DFT results

With PET-OMat-S (machine-learned potential), we obtain for BFeMn (P4/mbm) (m/n superlattice, m = 1, n = 1) a formation energy of -0.34 eV/atom. With hybrid DFT (HSE06), we obtain for hexagonal ReB2 (P63/mmc) a formation energy of -0.50 eV/atom. With DFT (r2SCAN), we obtain for AlSnV₆ (Amm2) a formation energy of -0.14 eV/atom. Calculations on NiSnIn (Imma) with hybrid DFT (HSE06) (remark: doubtful: it includes the strain energy of another functional's geometry) yield a formation energy of -0.08 eV/atom. With DFT (r2SCAN), we obtain for NOTi₆ (P3̄1c) a formation energy of -1.30 eV/atom. Calculations on Ga₄InS₇ (Pmn2₁) with r2SCAN+rVV10 yield a formation energy of -0.72 eV/atom. With MS-PBEl, we obtain for La4CSeS2 (P2/m) a formation energy of -1.63 eV/atom. Calculations on AlAu₂MnV₈ (Pmmm) with DFT (PBE) yield a formation energy of -0.08 eV/atom. Calculations on AgAu₄Cu₂ (Pbam) with DFT (r2SCAN) yield a formation energy of 0.02 eV/atom. Calculations on SrYRu2Si2 (P4mm) with DFT (r2SCAN) yield a formation energy of -0.72 eV/atom. With DFT (r2SCAN), we obtain for MgScGaS4 (Imma) a formation energy of -1.54 eV/atom. Calculations on RbCr3F9 (P6/mmm) with r2SCAN+U yield a formation energy of -3.00 eV/atom. Calculations on AsPTa₂ (R3m) with DFT (PBEsol) yield a formation energy of -0.51 eV/atom. With PET-OMAD-S (machine-learned potential), we obtain for Sc6SbAs3Se2 (C2) a formation energy of -1.48 eV/atom. With DFT (r2SCAN), we obtain for Rb3KMg2H8 (P-3m1) a formation energy of -0.29 eV/atom. With DFT (r2SCAN), we obtain for Co₂TaZr (Amm2) a formation energy of -0.16 eV/atom. With SevenNet-l3i5 (machine-learned potential), we obtain for Gd₆O₁₂Ta (R3̄) a formation energy of -3.32 eV/atom. With r2SCAN+rVV10, we obtain for USe2Br (Cmcm) a formation energy of -1.28 eV/atom. Calculations on C₂SSe₂Ta₄Te (Cm) with rVV10 yield a formation energy of -0.73 eV/atom. With GAM, we obtain for MoTe₄Ti (P2/m) (remark: doubtful: it includes the strain energy of another functional's geometry) a formation energy of 0.03 eV/atom. Calculations on O₁₀Po₂Ti₃ (P1̄) with hybrid DFT (HSE06) yield a formation energy of -2.25 eV/atom. With DFT (r2SCAN), we obtain for Cu₂NiSnS₄ (CNTS) (P1) a formation energy of -0.44 eV/atom. Calculations on BaBiSe₃ (P2₁2₁2₁) with r2SCANh yield a formation energy of -1.23 eV/atom. Calculations on Ga₂Mg₂O₅ (Imma) (non-spin-polarized) with DFT (r2SCAN) yield a formation energy of -2.48 eV/atom.